First-principles data

Formula	Space group	Theory	Hole mass in the heaviest direction [m_e]	Hole density of states mass [m_e]	Effective density of valence states at 300 K [per cm³]
Hg2CdTeSe2	Cmc21	HSE06 + SOC	0.98	0.67	1.4e+19